| Compound | Space group | Method | Hole polaron coupling constant α | Fröhlich coupling constant αe |
|---|---|---|---|---|
| beta-MgMoO4 | - | r²SCAN | 4.8 | 4.9 |
| Al2CO | R-3m, #166 | r²SCAN | 1.7 | 0.81 |